Calculated properties

When LaTiNi₂Zn (I-4m2) is calculated with HSE06 hybrid DFT, the volume of the conventional unit cell (Z = 2) is 174.8 Å³ and the volume per atom is 17.48 Å³. We ran r2SCAN meta-GGA on LiGeTaO₅ (C2/c) and found that its unit cell volume (32 atoms) is 401.3 Å³. We ran DFT (PBE) on lanthanum yttrium oxide (LaYO₃) (P3m1) and found that its cell volume V (Z = 3) is 227.8 Å³. When Cd₃Zn₂TeSe₄ (Cm) is calculated with HSE06 hybrid DFT, the cell volume is 551.6 Å³, the number of formula units Z is 2 and the volume per atom is 27.58 Å³. We ran r2SCAN meta-GGA on Ni3RhPd (P-1) and found that its cell volume is 122.7 Å³ and its number of atoms in the cell is 10. We ran PET-OMat-S (machine-learned potential) on Mn₃FeNi₂ (P4/mmm) and found that its unit cell volume is 72.39 Å³ and its number of formula units Z is 1. When Cr₄InGa (P4/nmm) is calculated with DFT (PBEsol) (remark: doubtful), the conventional cell volume is 157.6 Å³ and the number of formula units Z is 2. We ran SCAN on platinum (Pt) (I4/mmm) and found that its unit cell volume (2 atoms) is 29.88 Å³ and its volume per atom is 14.94 Å³.